Calculated properties

Q: What does r2SCAN, against HSE06's band edges give for a Pt substitutional on Bi in Bi3ScO6 [R-3]?
A: The donor ionization energy is 2.27 eV, the E_A − E_V is 1.19 eV and the distance of the deepest charge transition level from the closer band edge is 1.54 eV.

Q: What does r2SCAN, against HSE06's band edges give for an Al substitutional on Ti in Ti7Sn3O20 [Cmmm]?
A: The donor ionization energy is 3.06 eV, the distance of the deepest charge transition level from the closer band edge is 0.36 eV and the E_A − E_V is 0.36 eV.

Task: estimate the r2SCAN+rVV10, against HSE06's band edges result for a Cr substitutional on Si in SiSe2 [P21/c].
Answer: donor ionization energy 2.84 eV, E_A − E_V 1.56 eV, distance of the deepest charge transition level from the closer band edge 1.56 eV, defect PL peak position 1.29 eV and classical capture barrier 1.05 eV

Task: estimate the a hydrogen-like model (on r2SCAN's band mass) result for the H interstitial in InAlO3 [C2/m] (remark: a hydrogen-like estimate).
Answer: donor ionization energy 0.06 eV and distance of the deepest charge transition level from the closer band edge 0.06 eV

Q: What does r2SCAN, against HSE06's band edges give for the Ag interstitial in spinel Mg2GeO4?
A: The donor ionization energy is 1.81 eV, the E_A − E_V is 3.97 eV and the distance of the deepest charge transition level from the closer band edge is 1.81 eV.

Task: estimate the r2SCAN, against HSE06's band edges result for a Cu substitutional on Zn in ordered Mg0.25Zn0.75S [P-43m].
Answer: donor ionization energy 3.13 eV, depth of the deepest Cu level 1.36 eV and E_A − E_V 1.36 eV

Q: What does r2SCAN, against HSE06's band edges give for the H interstitial in HgBe7Te8 [C2]?
A: The donor ionization energy is 1.58 eV, the distance of the deepest charge transition level from the closer band edge is 0.82 eV, the E_A − E_V is 0.82 eV and the E_f(H_i⁺, E_F = E_VBM) is 1.23 eV.

Task: estimate the r2SCAN+rVV10, against HSE06's band edges result for the H interstitial in BSe [P-3m1] (remark: relaxed again to a c axis 13% shorter than its try's).
Answer: donor ionization energy 1.49 eV, E_A − E_V 1.25 eV, distance of the deepest charge transition level from the closer band edge 1.25 eV and E_f(H_i⁺, E_F = E_VBM) 1.61 eV

Task: estimate the r2SCAN+rVV10, against HSE06's band edges result for the Cl interstitial in Cu2ZnGeTe3S [Cm].
Answer: donor ionization energy 0.17 eV and distance of the deepest charge transition level from the closer band edge 0.17 eV

Task: estimate the a hydrogen-like model (on r2SCAN+rVV10's band mass) result for the Cu interstitial in Bi2OS2 [P4/nmm] (remark: a hydrogen-like estimate).
Answer: donor ionization energy 0.00 eV and distance of the deepest charge transition level from the closer band edge 0.00 eV

Task: estimate the a hydrogen-like model (on r2SCAN's band mass) result for interstitial H in Ca6Si2O [P21/c] (remark: a hydrogen-like estimate).
Answer: donor ionization energy 0.01 eV and distance of the deepest charge transition level from the closer band edge 0.01 eV

Task: estimate the r2SCAN, against HSE06's band edges result for the Fe interstitial in wurtzite GaN.
Answer: donor ionization energy 0.25 eV and distance of the deepest charge transition level from the closer band edge 1.45 eV